DFT results

1. SrLaI4 (space group C2/c, No. 15): r2SCAN+rVV10 energy above hull 0.0 meV/atom, cohesive energy 3.80 eV/atom, states at Fermi level 0.003 per eV per atom, unenhanced Sommerfeld coefficient 0.036 mJ/(mol K²), density 5.24 g/cm³, formation energy with spin-orbit coupling -1.781 eV/atom